{"compound": "CoSc3Ge2", "space_group": "Pnma, orthorhombic", "method": "r2SCAN", "states at the Fermi level [per eV per atom]": 0.43}
{"compound": "GaCo5Nb2B2", "space_group": "P4/mbm, tetragonal", "method": "r2SCAN", "states at the Fermi level [per eV per atom]": 0.56}
{"compound": "GaCu2Mg3Y3", "space_group": "P-62m, hexagonal", "method": "r2SCAN", "states at the Fermi level [per eV per atom]": 0.68}
{"compound": "BiAgCa", "space_group": "Pnma, orthorhombic", "method": "r2SCAN+rVV10", "states at the Fermi level [per eV per atom]": 0.004}
{"compound": "FeMnTiGe", "space_group": "F-43m, cubic", "method": "r2SCAN", "states at the Fermi level [per eV per atom]": 0.47}
{"compound": "Ga4Ir3RhCa2", "space_group": "P-4m2, tetragonal", "method": "r2SCAN", "states at the Fermi level [per eV per atom]": 0.33}
{"compound": "Sn4Cu4Tm3", "space_group": "Immm, orthorhombic", "method": "r2SCAN", "states at the Fermi level [per eV per atom]": 0.19}
{"compound": "Mg4IrPd3", "space_group": "P4/mmm", "method": "r2SCAN", "states at the Fermi level [per eV per atom]": 0.27}
{"compound": "PdIrP", "space_group": "P4/nmm, tetragonal", "method": "r2SCAN", "states at the Fermi level [per eV per atom]": 0.16}
{"compound": "Au2PtRh", "space_group": "P4mm, tetragonal", "method": "r2SCAN", "states at the Fermi level [per eV per atom]": 0.62}
{"compound": "AlGa2Mg3", "space_group": "Ibam, orthorhombic", "method": "r2SCAN", "states at the Fermi level [per eV per atom]": 0.27}
{"compound": "Rh2VTa", "space_group": "P4/mmm, tetragonal", "method": "r2SCAN", "states at the Fermi level [per eV per atom]": 0.67}